Calculated properties

Q: What does rVV10 give for Rb2K2BeAs2 [R-3m] (remark: doubtful: it includes the strain energy of another functional's geometry)?
A: The heat of formation is -0.44 eV atom⁻¹.

Q: What does PBEsol give for monoclinic SnCu2SeS2 [#9]?
A: The lowest zone-center optical phonon frequency (negative if imaginary) is 50.58 cm⁻¹.

Task: estimate the r2SCAN with HSE06 band edges result for v_O in tetragonal TiBa2Si2O8 [#100] (2a position with (x, y, z) = (0, 0, 0.78)) (remark: further charges may be stable).
Answer: emission FWHM at 300 K for hole capture in charge state +1 0.66 eV

Task: estimate the r²SCAN result for the Mn_Pd + Pd_Mn antisite pair in D023 Pd3Mn (charge: 0).
Answer: site-exchange energy for two neighboring atoms 0.31 eV